First-principles data

r²SCAN+U+rVV10 predicts that CsWH2Cl8 in P-1, No. 2 has an E_f of -1.11 eV per atom.

SevenNet-l3i5 (machine-learned potential) gives Cr6InP in Pm-3, No. 200 an E_f of -0.08 eV per atom.

r²SCAN gives Cu8ZnIn3 in R3m, No. 160 an E_f of -0.01 eV per atom.

r²SCAN gives LaPr2N3 in Immm, No. 71 an E_f of -1.51 eV per atom.

r²SCAN+rVV10 gives C18H8B2N4S4 in P-1, No. 2 an E_f of 0.14 eV per atom.

r²SCAN predicts that Zr31GeN32 in Pm-3m has an E_f of -1.85 eV per atom.

r²SCAN predicts that Hf2B in C2/m, No. 12 has an E_f of -0.47 eV per atom.

rVV10 gives zinc-blende CdTe in F-43m an E_f of -0.39 eV per atom. In the lab, it shows a formation enthalpy of -22.1 kcal/mol (zincblende).

vdW-DF2 gives Ta2W2Cu in I4/mmm an E_f of 0.07 eV per atom.

r²SCAN+U+rVV10 gives Cd2MnBr6 in P-31m, No. 162 an E_f of -1.12 eV per atom.

r²SCAN+U predicts that GdV(PO4)2 in C2 has an E_f of -2.93 eV per atom.

rev-vdW-DF2 predicts that Ba2Pd2Al in Fdd2, No. 43 has an E_f of -0.60 eV per atom.